Calculated properties

cubic magnesium chromium selenide MgCr5Se8 (space group F-43m, no. 216), evaluated at temperature T = 600 K
functional: r2SCAN
frequency below which heat is carried (50%): 43 cm-1
frequency below which heat is carried (90%): 105 cm-1

monoclinic europium tin iodide EuSnI4 (space group P2/m, no. 10)
functional: r²SCAN+rVV10
nearest neighbours (Sn–I): 3.19 Å
nearest neighbours (Eu–I): 3.23 Å

tetragonal calcium magnesium selenide CaMgSe2 (space group P4/mmm, no. 123), (100)-plane biaxial strain: -1.5%
functional: PBEsol on HSE06 bands with spin–orbit coupling
remark: doubtful
electron mobility at 300 K (mean over directions): 92.68 cm²/(V s)
electron mobility at 300 K (in the strained plane, on average): 96.86 cm²/(V s)
electron mobility at 300 K (normal to the strained plane): 84.33 cm²/(V s)

Fe2AlSb (space group P4mm)
functional: r²SCAN+rVV10
density: 6.81 g/cm³
energy above competing phases: 154 meV/atom
cohesive energy: 4.11 eV/atom
states at Fermi level: 0.50 per eV per atom

monoclinic InSbS (space group Cm, no. 8)
functional: r²SCAN+rVV10
volume: 27.8 Å³ per atom

monoclinic sodium cerium zirconium telluride Na3CeZr2Te6 (space group C2/m, no. 12)
functional: r²SCAN+rVV10
magnetic moment: 0.24 μB per atom

Sr2Ni17 (space group R-3m)
functional: r2SCAN
states at the Fermi level: 0.96 per eV per atom

(001)-oriented tetragonal Cr-Al compound CrAl8 surface (space group I4/mmm, no. 139), 5.9 Å thick film
functional: r2SCAN
surface energy: 1.25 J/m²

orthorhombic Ta-Cr-Mn compound TaCrMn (space group Imma, no. 74)
functional: r2SCAN
remark: metallic, and in good metals electrons carry most of the heat
bulk over shear modulus: 2.07
longitudinal sound speed: 5.16 km/s
transverse sound speed: 2.79 km/s
mean sound speed: 3.12 km/s
Debye temperature: 388 K
minimum lattice thermal conductivity: 1.0 W/(m K)

La6Ge2SiSe3 (space group C2/m)
functional: r²SCAN+rVV10
formation energy: -1.63 eV per atom

monoclinic zinc tantalum oxide ZnTa2O6 (space group C2/m, no. 12)
functional: r2SCAN
gap slope with pressure: -6.3 meV/GPa
calculated gap slope with log volume: 0.81 eV
hydrostatic bulk modulus: 128 GPa

monoclinic Al2MgSe3S (space group Cm, no. 8)
functional: HSE06
formation energy: -1.17 eV per atom

tetragonal lithium protactinium nitride LiPaN2 (space group I41/amd, no. 141)
functional: r²SCAN with spin–orbit coupling
valence spin splitting: 0.00 meV
valence spin splitting coefficient α: 0.00 eV Å
conduction spin splitting: 0.00 meV
conduction spin splitting coefficient α: 0.00 eV Å

monoclinic barium calcium hydride BaCaH4 (space group P21/m, no. 11)
functional: PBE0
formation energy: -0.57 eV per atom

triclinic Ag-Au-In compound Ag4Au3In2 (space group P-1, no. 2)
functional: r2SCAN
electrons per atom (filled shells, Ag 4d): 9.8
band centre from the Fermi level (filled shells, Ag 4d): -4.99 eV
electrons per atom (filled shells, Au 5d): 9.7
band centre from the Fermi level (filled shells, Au 5d): -4.70 eV
electrons per atom (filled shells, In 5s): 1.3
band centre from the Fermi level (filled shells, In 5s): -6.08 eV

rhombohedral Sc-V-Re compound Sc2VRe3 (space group R-3m, no. 166)
functional: r2SCAN
remark: the magnetic order is undecided
largest atomic moment: 0.21 μB
magnetisation: 0.02 T
size of the spin polarisation at Fermi level: 4 %
lead of parallel spins over the best other order: 2 meV per magnetic atom

In4Al2SbAs5 (space group P3m1)
functional: PBEsol
elastic constant C44: 22.27 GPa
Poisson's ratio (Hill average): 0.300
Vickers hardness (empirical estimate): 3.950 GPa
longitudinal speed of sound in a polycrystal: 4.235 km/s
transverse speed of sound in a polycrystal: 2.265 km/s
elastic Debye temperature: 249.8 K

HgIn6Te4 (space group P-1)
functional: r²SCAN+rVV10
states at Fermi level with spin-orbit coupling: 0.31 per eV per atom

CaZnSiO4·H2O (space group Cc)
functional: r2SCAN
elastic constant (C44): 52.5 GPa
elastic constant (C55): 38.0 GPa
elastic constant (C66): 57.5 GPa
elastic constant (C15): 4.1 GPa
elastic constant (C25): 1.1 GPa
elastic constant (C35): -8.2 GPa

Cs2PtO2 (space group I4/mmm)
functional: r²SCAN+rVV10
electron density of states mass: 27 m_e
effective density of conduction states at 300 K: 3.5e+21 per cm³
distance to the next conduction band of its spin: 0.00 eV
hole density of states mass: 48 m_e
effective density of valence states at 300 K: 8.3e+21 per cm³
distance to the next valence band of its spin: 0.00 eV

tetragonal calcium iridium zinc germanide Ca2Ir3ZnGe4 (space group P-4m2, no. 115)
functional: r2SCAN
colour CIELAB (L*): 78
colour CIELAB (a*): 9
colour CIELAB (b*): 8
colour CIELAB (C*): 12

tetragonal barium silver indium oxide Ba2AgInO4 (space group P4/mmm, no. 123)
functional: r²SCAN with spin–orbit coupling
valence spin splitting: 0.00 meV
valence spin splitting coefficient α: 0.00 eV Å
conduction spin splitting: 0.00 meV
conduction spin splitting coefficient α: 0.00 eV Å

tetragonal yttrium magnesium indium sulfide YMgInS4 (space group P4122, no. 91)
functional: HSE06
calculated band gap: 3.37 eV

orthorhombic Ba-Pt-Bi compound Ba3Pt2Bi3 (space group Cmcm, no. 63)
functional: r²SCAN+rVV10
mean Bader basin volume (Ba): 28.5 Å³
mean Bader basin volume (Pt): 29.8 Å³
mean Bader basin volume (Bi): 34.5 Å³

rhombohedral potassium sodium cobalt bromide K3Na3CoBr8 (space group R-3m, no. 166)
functional: HSE06
sizes of the largest moments within atomic spheres (Co): 2.72 μB

monoclinic V2O11Se2 (space group C2/c, no. 15), vanadium-site Co (Co_{V})
functional: HSE06
transition level above valence band (+1/-1): 2.26 eV
transition level below conduction band (+1/-1): 1.47 eV

(110)-oriented monoclinic Al2Cu2Se3S surface (space group C2, no. 5), top layer Se, then Al and Se, from the bulk band edges
functional: r2SCAN
surface ionization energy: 5.61 eV

Sr3Fe2IrO9 (space group P-3m1)
functional: r²SCAN+U
formation energy: -2.21 eV per atom

rhombohedral lead bismuth selenide PbBi2Se4 (space group R-3m, no. 166)
functional: r²SCAN+rVV10
density: 7.70 g/cm³
cohesive energy: 3.22 eV/atom

triclinic yttrium iridium bromide Y6IrBr10 (space group P-1, no. 2)
functional: r²SCAN+rVV10 shifted to the HSE06 gap
refractive index at 589 nm (at 7° from a): 2.20
refractive index at 589 nm (nearly perpendicular to the ac plane): 2.53
refractive index at 589 nm (at 12° from c): 2.63

monoclinic rubidium manganese zirconium selenide Rb2MnZr2Se6 (space group C2/m, no. 12)
functional: r²SCAN+rVV10
magnetic moment: 0.00 μB per atom

monoclinic K2PtC4N4Br2 (space group P21/c, no. 14)
functional: r2SCAN
bulk modulus: 14 GPa